Computed values

## K₃Zr(SO₄)F₅·H₂O (P2₁/c, no. 14), (010) face, terminated by O (out of SO₂) over H, O, SO (out of SO₂), H, O, O, 2 K, F, K, ZrF₂, F, F, F, F, ZrF₂, K, F, 2 K, O, O, H and SO₂, from the bulk band edges
r2SCAN results
surface electron affinity: 1.6 eV

## Ga1 Ge3 Rh4 (R3, no. 146)
PBEsol results
density: 10.32 g/cm³
mean distance to the nearest neighbour: 2.483 Å
lattice constant a: 6.802 Å
lattice constant c: 8.427 Å
mean distance from the Rh site to its 13 nearest neighbours: 2.762 Å

## EuAuIn2 (Cmcm), (010) surface, ending in Eu over 2 In
r2SCAN results
outer atoms move out from slab middle (Eu): -0.14 Å

## Al2 Sn1 Y2 (P4/mbm, no. 127)
r2SCAN results
permittivity at 633 nm (ε1): -2.0
permittivity at 633 nm (ε2): 24

## Ti2MoNi (Fm-3m)
r2SCAN results
density of states within about 0.2 eV of the Fermi level: 0.484 states/eV per atom
mean Fermi velocity: 3.518 10⁵ m/s
Drude plasma energy (mean over directions): 3.543 eV
resistivity times mean free path, ρλ (mean over directions): 15.45 10⁻¹⁶ Ω m²

## Rh6 Ta1 Ti5 (Immm, no. 71)
r2SCAN results
volume: 15 Å³/atom

## Bi1 In3 S6 (P2₁/m, no. 11)
HSE06 results
computed least direct gap: 2.38 eV
computed band gap with spin-orbit coupling: 1.97 eV

## Ir3 Mg1 Sb3 Ta2 (Cc, no. 9)
r2SCAN results
electrons per atom (filled shells, Ta 5d): 3.9
band centre from the valence band top (filled shells, Ta 5d): -2.68 eV
electrons per atom (filled shells, Ir 5d): 8.2
band centre from the valence band top (filled shells, Ir 5d): -3.24 eV
electrons per atom (filled shells, Sb 5s): 1.6
band centre from the valence band top (filled shells, Sb 5s): -10.28 eV

## As4 S1 Y5 (I4/m, no. 87)
r2SCAN results
interband ε2 (0.5 eV): 1.8
interband ε2 (0.75 eV): 0.70
interband ε2 (1 eV): 0.40
interband ε2 (1.25 eV): 0.18
interband ε2 (1.5 eV): 0.54
interband ε2 (2 eV): 6.2

## La2AlCd (P4/mmm)
PET-OMat-S (machine-learned potential) results
lowest optical phonon at the zone centre (negative if imaginary): 77.09 cm⁻¹

## Al1 Co1 Cu1 Hf1 (P-3m1, no. 164)
r2SCAN results
quadrupole coupling size (Co): 37.2 MHz
highest NQR line (Co): 7.92 MHz
field gradient Vzz (Cu): -2.58 ×10²¹ V/m²
field gradient's asymmetry (Cu): 0.07
quadrupole coupling size (Cu): 13.7 MHz
highest NQR line (Cu): 6.87 MHz

## Cd3 Pt3 Sc2 Zr1 (Amm2, no. 38)
r²SCAN+D3(BJ) results
density of states within about 0.2 eV of the Fermi level: 0.722 states/eV per atom

## potassium pentafluoroaluminate (P4/mmm, no. 123), electron transport
HSE06+SOC results
highest power factor over relaxation time (300 K): 3.4 ×10¹⁰ W/(m K² s)
highest power factor over relaxation time (600 K): 9.3 ×10¹⁰ W/(m K² s)
highest power factor over relaxation time (900 K): 17 ×10¹⁰ W/(m K² s)

## Hf5 Ir4 Mo1 (P4/mmm, no. 123)
PBEsol results
lowest optical phonon at the zone centre (negative if imaginary): 41.87 cm⁻¹

## lithium hexatitanate (C2/m, no. 12), electron transport
r²SCAN+SOC results
remark: The electrons are so heavy that they may hop rather than move in bands, which the calculation assumes
Seebeck coefficient at 900 K (doping 1e+18 per cm³): -867 μV/K
Seebeck coefficient at 900 K (doping 1e+19 per cm³): -669 μV/K
Seebeck coefficient at 900 K (doping 1e+20 per cm³): -470 μV/K
Seebeck coefficient at 900 K (doping 1e+21 per cm³): -272 μV/K

## Ag1 La1 Sn1 Te3 (Cmcm, no. 63)
r²SCAN+rVV10 results
field gradient Vzz (Sn): -4.40 ×10²¹ V/m²
field gradient's asymmetry (Sn): 0.28